First-principles data

When wurtzite GaN (space group P63mc) is calculated with r2SCAN (remark: signs depend on the cell's orientation), the second-harmonic coefficient (d33) is 3.55 pm/V and the second-harmonic coefficient (d31) is -2.32 pm/V.
We ran r²SCAN+rVV10 on AlGaN2 (100) (Pmc21) [wurtzite (11-20)] deposited on Bi2Te3 (0001) (R-3m) and found that its work of separation is 0.45 J/m², its shortest distance across is 2.87 Å and its interface dipole is 0.51 eV.
We ran r²SCAN+rVV10 on amorphous hafnium zirconium oxynitride (Hf0.54Zr0.46O1.15N0.567) (remark: a learned potential made the glass) and found that its mean Born charge (Hf) is 4.99 e, its mean Born charge (N) is -3.37 e, its mean Born charge (O) is -2.72 e and its mean Born charge (Zr) is 5.11 e.
We ran Boltzmann equation in r²SCAN on HfLaO6Ta (space group Pna21, no. 33) (temperature: 300) and found that its mean lattice thermal conductivity in r2SCAN at 300 K is 6.49 W/(m K), its lattice thermal conductivity in its worst direction at 300 K by the Boltzmann equation in r2SCAN is 5.40 W/(m K), its ratio of the best direction's lattice thermal conductivity to the worst's at 300 K by the Boltzmann equation in r2SCAN is 1.50, its mean width of the phonons, as a share of their frequency, in r2SCAN at 300 K is 1.7 % and its share of the lattice thermal conductivity that is tunnelling between modes at 300 K by the Boltzmann equation in r2SCAN is 8.00 %.
When K2S (110) (Fm-3m) on top of AlInAs2 (100) (P-4m2) [zincblende (110)] is calculated with r²SCAN+rVV10 with HSE06 band edges, the valence offset (film less substrate) is -1.79 eV and the conduction offset (film less substrate) is 0.17 eV.
When FeMnSn4 (space group I422, no. 97) is calculated with r2SCAN, the bulk modulus is 68 GPa.
When Ti2GeO6 (space group P42/mnm) is calculated with r²SCAN with spin–orbit coupling, the undoped Seebeck coefficient (a, 900 K) is 394 μV/K and the undoped Seebeck coefficient (c, 900 K) is -635 μV/K.
We ran r2SCAN on NiPt4Rh3 (space group C2/m, no. 12) and found that its states at Fermi level with spin-orbit coupling is 1.29 per eV per atom and its cohesive energy with spin-orbit coupling is 5.14 eV/atom.
When Al2AsGaP2 (space group P3m1, no. 156) (at 1 GPa) is calculated with PBEsol, the volume is 20.9 Å³/atom.
We ran MS0 on Bi4Hf5 (space group I4/m, no. 87) (-1.6% biaxial strain in the (001) plane) and found that its density of states within about 0.2 eV of the Fermi level is 1.104 states/eV per atom.
We ran r²SCAN+rVV10 on Bi5La2Rh3 (space group Cmc21, no. 36) and found that its resistivity times mean free path along worst axis is 94.6 ×10⁻¹⁶ Ω m².
When Bi4O13Si3Sr (space group P63, no. 173) is calculated with r2SCAN, the electron mass (in the ab plane) is 3.0 m_e and the electron mass (along c) is 1.4 m_e.